1. Fe2PdMn6 (C2/m, #12), ε_biax = +1.6% in the (001) plane: PBEsol+DMFT (remark: not the ground state) electronic heat capacity coefficient γ 98.55 mJ/(mol K²)
2. MgRuB (Fddd, #70): r2SCAN meta-GGA energy above hull 23 meV/atom, cohesive energy 5.01 eV/atom, states at Fermi level 0.22 per eV per atom, unenhanced Sommerfeld coefficient 1.59 mJ/(mol K²), density 5.78 g/cm³
3. WN glass (atomic ratio W:N = 79:21): r2SCAN meta-GGA (remark: a learned potential made the glass; some cells are partly ordered) states at Fermi level 0.52 per eV per atom, bare Sommerfeld coefficient 1.4 ×10⁻⁴ k_B/K per atom
4. perovskite Mn2FeSbO6: r2SCAN+U vibrational entropy (50 K) 11 J/(mol K), vibrational entropy (100 K) 47 J/(mol K), vibrational entropy (200 K) 129 J/(mol K), vibrational entropy (298 K) 199 J/(mol K), vibrational entropy (600 K) 351 J/(mol K), vibrational entropy (1000 K) 473 J/(mol K)
5. kyawthuite (BiSbO4): r2SCAN meta-GGA isochoric heat capacity (50 K) 22.8 J/(mol K), isochoric heat capacity (100 K) 50.4 J/(mol K), isochoric heat capacity (200 K) 93.0 J/(mol K), isochoric heat capacity (298 K) 116.4 J/(mol K), isochoric heat capacity (600 K) 139.2 J/(mol K), isochoric heat capacity (1000 K) 145.8 J/(mol K)
6. GeSiS glass (atomic ratio Ge:Si:S = 10:5:85): r2SCAN+rVV10 (remark: a learned potential made the glass) vibrational entropy at 300 K 3.73 k_B per atom, zero-point energy 45.2 meV/atom
7. LaMgPdCu (R3m): r2SCAN meta-GGA energy above hull 51 meV/atom, cohesive energy 3.87 eV/atom, states at Fermi level 0.53 per eV per atom, unenhanced Sommerfeld coefficient 5.00 mJ/(mol K²), density 6.43 g/cm³
8. Sc5Ni4Pt (P4/mmm, #123): r2SCAN meta-GGA energy above hull 15 meV/atom, cohesive energy 5.08 eV/atom, states at Fermi level 0.63 per eV per atom, unenhanced Sommerfeld coefficient 14.9 mJ/(mol K²), density 6.78 g/cm³, formation energy with spin-orbit coupling -0.627 eV/atom
9. Zr2Ni2Sn (Cmmm, #65), ε_biax = +1.5% in the (010) plane: PBEsol+DMFT electronic heat capacity coefficient γ 8.185 mJ/(mol K²)
10. KSnAs (P6_3mc, #186): r2SCAN+rVV10 vibrational entropy (50 K) 20.7 J/(mol K), vibrational entropy (100 K) 51.9 J/(mol K), vibrational entropy (200 K) 96.3 J/(mol K), vibrational entropy (298 K) 124.8 J/(mol K), vibrational entropy (600 K) 176.1 J/(mol K), vibrational entropy (1000 K) 214.2 J/(mol K)
11. Mn3Ni20P6 (Fm-3m): r2SCAN meta-GGA vibrational entropy (50 K) 58 J/(mol K), vibrational entropy (100 K) 232 J/(mol K), vibrational entropy (200 K) 560 J/(mol K), vibrational entropy (298 K) 803 J/(mol K), vibrational entropy (600 K) 1276 J/(mol K), vibrational entropy (1000 K) 1638 J/(mol K)
12. Ti4SiAsN2 (P-6m2, #187): r2SCAN meta-GGA energy above hull 95 meV/atom, cohesive energy 5.82 eV/atom, states at Fermi level 0.43 per eV per atom, unenhanced Sommerfeld coefficient 8.08 mJ/(mol K²), density 5.32 g/cm³
13. Sr3Zn2As4 (C2/m, #12): r2SCAN+rVV10 energy above hull 0.0 meV/atom, cohesive energy 3.42 eV/atom, states at Fermi level 0.10 per eV per atom, unenhanced Sommerfeld coefficient 2.16 mJ/(mol K²), density 5.21 g/cm³
14. Ta2PtS5 (Cmcm, #63): r2SCAN+rVV10 energy above hull 104 meV/atom, cohesive energy 5.72 eV/atom, states at Fermi level 0.10 per eV per atom, unenhanced Sommerfeld coefficient 2.00 mJ/(mol K²), density 7.23 g/cm³, formation energy with spin-orbit coupling -0.935 eV/atom
15. BiCdS2Cl (Pnma, #62): r2SCAN meta-GGA isochoric heat capacity (50 K) 47.5 J/(mol K), isochoric heat capacity (100 K) 84.0 J/(mol K), isochoric heat capacity (200 K) 110.5 J/(mol K), isochoric heat capacity (298 K) 118.0 J/(mol K), isochoric heat capacity (600 K) 123.0 J/(mol K), isochoric heat capacity (1000 K) 124.0 J/(mol K)
16. PtInSn (F-43m, #216): r2SCAN meta-GGA energy above hull 0.0 meV/atom, cohesive energy 4.34 eV/atom, states at Fermi level 0.30 per eV per atom, unenhanced Sommerfeld coefficient 2.10 mJ/(mol K²), density 10.72 g/cm³, formation energy with spin-orbit coupling -0.541 eV/atom
17. ScVGe (P4/nmm, #129): r2SCAN meta-GGA energy above hull 0.0 meV/atom, cohesive energy 4.88 eV/atom, states at Fermi level 0.48 per eV per atom, unenhanced Sommerfeld coefficient 3.39 mJ/(mol K²), density 5.48 g/cm³
18. La2RuRh4B4 (Fmmm, #69): r2SCAN, harmonic ratio of the lowest phonon gap's upper edge to its lower (1 if there is no gap) by r2SCAN 1.34, zero-point energy by r2SCAN 52.0 meV per atom, vibrational entropy at 298 K by r2SCAN 276 J/(mol K)
19. MoRh5Ga4 (P4/mmm, #123): r2SCAN meta-GGA energy above hull 20 meV/atom, cohesive energy 5.02 eV/atom, states at Fermi level 0.43 per eV per atom, unenhanced Sommerfeld coefficient 10.1 mJ/(mol K²), density 10.77 g/cm³
20. TiMo2Sn (Ama2, #40): r2SCAN meta-GGA energy above hull 7 meV/atom, cohesive energy 4.98 eV/atom, states at Fermi level 0.40 per eV per atom, unenhanced Sommerfeld coefficient 3.76 mJ/(mol K²), density 8.91 g/cm³, formation energy with spin-orbit coupling -0.182 eV/atom
21. W2VSe4Te2 (P3m1, #156), -3% equibiaxial strain in (0001), other strain components zero: PBEsol+DMFT electronic heat capacity coefficient γ 40.104 mJ/(mol K²)
22. Ti5NiRu4 (P4/mmm, #123): r2SCAN meta-GGA energy above hull 17 meV/atom, cohesive energy 6.06 eV/atom, states at Fermi level 0.35 per eV per atom, unenhanced Sommerfeld coefficient 8.2 mJ/(mol K²), density 8.20 g/cm³
23. Ba2CaO3 (P-3m1, #164): r2SCAN meta-GGA isochoric heat capacity (50 K) 39.6 J/(mol K), isochoric heat capacity (100 K) 86.4 J/(mol K), isochoric heat capacity (200 K) 125.4 J/(mol K), isochoric heat capacity (298 K) 137.4 J/(mol K), isochoric heat capacity (600 K) 146.4 J/(mol K), isochoric heat capacity (1000 K) 148.2 J/(mol K)
24. HfCu6Zn5 (Cmmm, #65): r2SCAN meta-GGA energy above hull 65 meV/atom, cohesive energy 3.18 eV/atom, states at Fermi level 0.25 per eV per atom, unenhanced Sommerfeld coefficient 7.1 mJ/(mol K²), density 9.29 g/cm³, formation energy with spin-orbit coupling -0.086 eV/atom